compound; symmetry; system; theory; ρ0λ along c [10⁻¹⁶ Ω m²]
LuZrGe; P4/nmm, #129; in the ScZrGe lattice; DFT (r2SCAN); 31.96
CuSc2ZrO; P4/mmm, #123; -; DFT (r2SCAN); 11.53
Hf2TaCN; R3m, #160; in the Hf2ZrCN lattice; DFT (r2SCAN); 18.92
MgYPdAg; F-43m, #216; -; DFT-PBEsol; 9.572
Au2Ga2Sn; P-3m1, #164; -; DFT-PBEsol; 8.889